Computed values

Task: estimate the r2SCAN result for LiNbO3-type ZnTiO3 (space group R3c).
Answer: magnetic moment per formula unit 0.00 μB

Task: estimate the r2SCAN+rVV10 result for MgInAlS4 (space group Pnma).
Answer: magnetic moment per formula unit 0.00 μB

Task: estimate the r2SCAN+rVV10 result for SnAs (space group R3m).
Answer: magnetic moment per formula unit 0.00 μB

Q: What does r2SCAN+U+rVV10 give for Ag2VBr6 (space group C2/c)?
A: The magnetic moment per formula unit is 1.00 μB.

Task: estimate the r2SCAN+U+rVV10 result for Mn2SiO3(OH)2·H2O (space group Pca21).
Answer: magnetic moment per formula unit 0.00 μB

Q: What does OFR2 give for Ni2Ru (space group Immm) (remark: the magnetic order is undecided)?
A: The magnetic moment per formula unit is 0.9 μB.

Q: What does r2SCAN+rVV10 give for C24H22Cl2CoN6O2 (space group P-1)?
A: The magnetic moment per formula unit is 3.00 μB.

Task: estimate the r2SCAN result for Ba2CaH6 (space group P-62m).
Answer: magnetic moment per formula unit 0.00 μB

Task: estimate the HSE06 result for Ni2SiO4 (space group Pnma).
Answer: magnetic moment per formula unit 0.00 μB

Q: What does r2SCAN+rVV10 give for HgInPSe (space group R3m)?
A: The magnetic moment per formula unit is 0.00 μB.

Q: What does HSE06 give for Co2Pd3Pt3 (space group Fmmm) (remark: not the ground state)?
A: The magnetic moment per formula unit is 1.46 μB.

Task: estimate the r2SCAN result for Na2MgCrH6 (space group P4/mmm).
Answer: magnetic moment per formula unit 0.00 μB

Q: What does r2SCAN give for Ba4CuO5 (space group P2_1/m)?
A: The magnetic moment per formula unit is 0.00 μB.

Task: estimate the r2SCAN result for Na4Mn2O5 (space group Fddd).
Answer: magnetic moment per formula unit 0.00 μB

Task: estimate the r2SCAN result for NbMnIr2 (space group P4/mmm).
Answer: magnetic moment per formula unit 0.00 μB

Q: What does r2SCAN give for FeCuO3 (space group R-3)?
A: The magnetic moment per formula unit is 0.00 μB.